Calculated properties

According to r2SCAN, VFeCoZn (space group F-43m, cubic) has a plasma energy of 2.83 eV, an RMS Fermi velocity of 3.09 ×10⁵ m/s and a resistivity–mean free path product (ρλ) of 20.5 ×10⁻¹⁶ Ω m². According to r2SCAN, SrIrAl2 (space group R3m, rhombohedral) has an imaginary part of the interband dielectric function at 0.5 eV of 13, an imaginary part of the interband dielectric function at 0.75 eV of 34, an imaginary part of the interband dielectric function at 1 eV of 29, an imaginary part of the interband dielectric function at 1.25 eV of 30, an imaginary part of the interband dielectric function at 1.5 eV of 20 and an imaginary part of the interband dielectric function at 2 eV of 10. According to r2SCAN, TaNi6Zn (space group P4/mmm, tetragonal) has a total spin moment M_spin with spin–orbit coupling (SOC) of 0.55 μB per formula unit. At the HSE06 level, substitutional Te on the Sb site in half-Heusler ScPdSb (remark: further charges may be stable) shows a (+/0) defect level above the top of the valence band of 0.44 eV and a (+/0) defect level below the bottom of the conduction band of 0.03 eV. According to r2SCAN, Sr7W4O19 (space group C2/m, monoclinic) has a C11 of 191 GPa, a C12 of 60.7 GPa, a C13 of 66.8 GPa, a C22 of 210 GPa, a C23 of 74.2 GPa and a C33 of 218 GPa. At the r2SCAN level, BaYIn2 (space group P4/mmm) shows an electric field gradient Vzz at Ba of -8.07 ×10²¹ V/m², an EFG asymmetry (Ba) of 0.00, a modulus of the barium nuclear quadrupole coupling e²Qq/h of 46.0 MHz, a frequency of the uppermost Ba NQR line of 23.0 MHz, an electric field gradient Vzz at Y of 6.01 ×10²¹ V/m² and an EFG asymmetry (Y) of 0.00. At the r2SCAN level, ZnO (space group P63mc) shows an energy above hull (E_hull) of 0.0 meV atom⁻¹, a cohesive energy (E_coh) of 3.79 eV/atom and a D_calc of 5.73 g/cm3. Experiment gives ZnO (hexagonal, P63mc) a cohesive energy of 724 kJ/mol (atomization energy at 0 K). Experiment gives ZnO (zincite, P63mc) a density of 5.7 g/cm³. At the r2SCAN + SOC level, Zr3Pd4Bi2Sb2 (space group I-42m, tetragonal) (remark: The undoped crystal's own electrons and holes change the coefficient by 10 μV/K or more up to 10¹⁸ per cm³ at 600 K and up to 10¹⁹ at 900 K, and the second set's often at heavier doping and lower temperature too. Those values, of which some even have their sign reversed, hang on the gap, and on giving electrons and holes the same relaxation time. HSE06 gives these bands a gap of 0.58 eV) shows a 300 K thermoelectric power (TEP) without doping of -178 μV/K, a 600 K thermoelectric power (TEP) without doping of -54 μV/K and a 900 K thermoelectric power (TEP) without doping of -53 μV/K.